Calculated properties

| Compound | Space group | Method | Volume of the unit cell (Z = 12) [Å³] |
|---|---|---|---|
| alpha-SrSiO3 | C2/c | rigid-ion Morse (force field) | 922.7 |